Simulation summary

compound & space group & functional & remark & long-wavelength LO phonon frequency ωLO [cm⁻¹] \\
\hline
NaNO2 & Imm2 & DFT (PBEsol) & the highest of several in any direction & 1365 \\